Computed values

## CaPt6B4 (space group P-3m1)
r2SCAN results
unscreened Drude plasma energy: 4.26 eV
lowest plasmon energy: 15.93 eV
−ε′/ε″ (633 nm): 0.35
opaque-surface solar absorptance α_sol: 47 %
VLT (10 nm film): 39 %
width of the hyperbolic frequency range: 0.00 eV